Calculated properties

Li6CuB4O10 (P1), neutral Li vacancy (site 6 of 6), 42-atom cell by hybrid DFT (HSE06) → calculated gap between filled and empty levels 2.409 eV, net spin moment of the cell 1 μB, largest spin moment on one atom 0.745 μB
Cd5 S1 Se2 Te2 (No. 44) by Stillinger-Weber (force field) → transverse speed of sound in a polycrystal 2.169 km/s, elastic Debye temperature 232.7 K
Bi4 Ca8 H2 O1 (No. 139) by hybrid DFT (HSE06) → calculated least direct gap 1.43 eV, calculated band gap with spin-orbit coupling 0.78 eV, calculated least direct gap with spin-orbit coupling 0.96 eV
Na2Al2Si3O10·2H2O (Fdd2) by hybrid DFT (HSE06) → calculated band gap 6.4 eV
Al1 In6 Mg5 (001) (No. 71), d_slab = 6.8 Å by hybrid DFT (HSE06) (remark: doubtful: it includes the strain energy of another functional's geometry) → surface energy 0.6 J/m²
Mg1 O6 Pt1 Sr2 (No. 148) by DFT (r2SCAN) → log moment slope with log volume 0.04, hydrostatic bulk modulus 139 GPa
K2S (Fm-3m), holes by HSE06 + SOC (remark: The holes are so heavy that they may hop rather than move in bands, which the calculation assumes) → highest power factor over relaxation time (300 K) 14 ×10¹⁰ W/(m K² s), highest power factor over relaxation time (600 K) 19 ×10¹⁰ W/(m K² s), highest power factor over relaxation time (900 K) 20 ×10¹⁰ W/(m K² s)
ordered In0.5Al0.5Cl2 (210) (No. 62), top layer Cl, then Cl and Cl by r²SCAN+rVV10 → tensile surface stress averaged over directions 0.1 N/m
DyNi4As2 (P42/mnm) by DFT (r2SCAN) → phonon energy below which half of the resistivity at 77 K lies 16 meV
P63/mmc Ti2InN(0001) on Pmn21 Cu3PSe4(110) by r²SCAN+rVV10 (remark: this method failed a lab check: work of separation) → work of separation 3.85 J/m²
La2NHTe (I-4m2), at 600 K by DFT (r2SCAN) → cubic forces at classical thermal displacements percent of harmonic 22, four phonon percent of heat carrying phonons scattering 16, tunnelling percent of conductivity 5
Cl8 Cu2 Mn1 Tl1 (No. 2) by r²SCAN+U+rVV10 shifted to the HSE06 gap → calculated onset above band gap 0.15 eV, onset of direct absorption at 10 per μm 2.43 eV, direct absorption at 589 nm 3.1 per μm, efficiency of an ideal solar cell 0.5 μm thick by direct absorption 24.8 %
ordered Mg0.25Zn0.75O (No. 8), point defect V_Zn, 2a position (0.5, 0, 0.49), optimal growth conditions for forming this defect by r²SCAN with HSE06 band edges (remark: further charges may be stable) → formation energy with Fermi level at valence band top (charge +3) 4.22 eV, formation energy with Fermi level at valence band top (charge +2) 3.88 eV, formation energy with Fermi level at valence band top (charge +1) 4.55 eV, formation energy with Fermi level at valence band top (charge 0) 5.11 eV, formation energy with Fermi level at valence band top (charge -1) 5.29 eV, formation energy with Fermi level at valence band top (charge -2) 7.11 eV
Li3VO4·6H2O (R3), electrons by r²SCAN + SOC (remark: The electrons are so heavy that they may hop rather than move in bands, which the calculation assumes) → Seebeck coefficient at 900 K (doping 1e+18 per cm³) -831 μV/K, Seebeck coefficient at 900 K (doping 1e+19 per cm³) -633 μV/K, Seebeck coefficient at 900 K (doping 1e+20 per cm³) -434 μV/K, Seebeck coefficient at 900 K (doping 1e+21 per cm³) -231 μV/K
Ca1 Cs1 P1 (No. 129), temperature: 300 by Boltzmann equation in PET-MAD, on a structure that the potential relaxed and DFT didn't → share of the lattice thermal conductivity that is tunnelling between modes at 300 K by the Boltzmann equation in a learned potential 3.54 %, share of the heat-carrying phonons' scattering that is by four-phonon collisions at 300 K by the Boltzmann equation in a learned potential 14.3 %, free path beyond which half of the heat is carried at 300 K by the Boltzmann equation in a learned potential 7.9 nm, lattice thermal conductivity along a at 300 K by the Boltzmann equation in a learned potential 3.14 W/(m K), lattice thermal conductivity along b at 300 K by the Boltzmann equation in a learned potential 3.14 W/(m K), lattice thermal conductivity along c at 300 K by the Boltzmann equation in a learned potential 1.03 W/(m K)
Ca2 In1 (No. 194) by DFT (r2SCAN) → states at the Fermi level per eV per atom of its element (Ca 3d) 0.82, states at the Fermi level per eV per atom of its element (In 5s) 0.011, states at the Fermi level per eV per atom of its element (In 5p) 1.64
Ca3 N6 U1 Y2 (No. 12) by DFT (r2SCAN) → energy of formation -1.7 eV per atom
B1 C1 Ta4 (No. 127) by vdW-DF2 → density of states within about 0.4 eV of the Fermi level 0.457 states/eV per atom
Rh4Pt5 (I4/mmm) by DFT (r2SCAN) → bulk modulus 244 GPa
Cu5 Ge1 Pd6 (No. 71) by DFT (r2SCAN) → resistivity times mean free path along worst axis 16.4 ×10⁻¹⁶ Ω m²
Ni1 Rh1 Si2 (No. 99), point defect Co_Ni, 1 of 8 replaced by DFT-PBEsol → substitution energy 0.3 eV
Sc2C (Pnnm) by MS-B86bl → energy of formation -0.4 eV per atom
zincblende gallium antimonide, Ga_Sb–V_Sb complex by hybrid DFT (HSE06) (remark: Ga_Sb–v_Sb(0) may not be converged; Ga_Sb–v_Sb can rearrange into a lower defect) → net spin moment (charge 0) 1 μB
Ba2 S4 Ti1 (No. 11), point defect La_Ba, Wyckoff 2e, fractional coordinates (0.21, 0.25, 0.04), defect formation energy minimized over allowed chemical potentials by r²SCAN+rVV10 with HSE06 band edges (remark: further charges may be stable) → formation energy with Fermi level in mid gap 0.02 eV
Mg6 O8 Ta1 (No. 67) by DFT (r2SCAN) → net moment 0.0 μB per atom
Be3 Ga2 Nb3 (No. 63) by DFT (r2SCAN) → electrons outside the atoms per formula unit 0.64
B18 Cl1 Li7 (No. 38) by DFT (r2SCAN) → electron mass (along a) 0.26 m_e, electron mass (along b) 0.43 m_e, electron mass (along c) 0.67 m_e
Ba4 Se3 Si2 Te5 (No. 1), electron carriers by HSE06 + SOC → Seebeck coefficient at 300 K (doping 1e+18 per cm³) -530 μV/K, Seebeck coefficient at 300 K (doping 1e+19 per cm³) -332 μV/K, Seebeck coefficient at 300 K (doping 1e+20 per cm³) -147 μV/K, Seebeck coefficient at 300 K (doping 1e+21 per cm³) -29 μV/K
Er2 Ni1 Sn6 (No. 65) by DFT (r2SCAN) → mean Bader basin volume (Er) 17.6 Å³, mean Bader basin volume (Ni) 15.0 Å³, mean Bader basin volume (Sn) 27.2 Å³
LaPtGa2Ge (I4mm) by DFT (r2SCAN) → plasma frequency 4.11 eV, rms Fermi velocity 6.97 ×10⁵ m/s, resistivity times mean free path 21.0 ×10⁻¹⁶ Ω m², lowest plasma frequency 4.08 eV, highest plasma frequency 4.17 eV, resistivity times mean free path along best axis 19.7 ×10⁻¹⁶ Ω m²
S2 Se1 Si1 Tl2 (No. 2) by r²SCAN+rVV10 → elastic constant (C44) 13.5 GPa, elastic constant (C55) 8.9 GPa, elastic constant (C66) 4.1 GPa, elastic constant (C14) -1.4 GPa, elastic constant (C15) 1.9 GPa, elastic constant (C16) 0.5 GPa
Ge1 Mg2 Rh4 Zr1 (No. 123) by hybrid DFT (HSE06) → lowest optical phonon at the zone centre (negative if imaginary) 113.1 cm⁻¹